DFT results

PET-OMAD-S (machine-learned potential) predicts that Zn3CdSeTe3 in R3m, no. 160 has a unit cell volume (hexagonal axes) of 672.4 Å³, a number of formula units Z of 3 and a volume per atom of 28.02 Å³.